Computed values

When Cs2BiInBr6 (P21/c, no. 14) is calculated with r2SCAN with spin–orbit coupling, the r²SCAN energy gap with spin-orbit interaction is 0.29 eV.

When LaMgAuZn2 (Imm2, no. 44) is calculated with r2SCAN, the reflectance at a wavelength of 450 nm is 50 %, the reflectance at a wavelength of 550 nm is 65 %, the reflectance at a wavelength of 633 nm is 64 % and the reflectance at a wavelength of 650 nm is 65 %.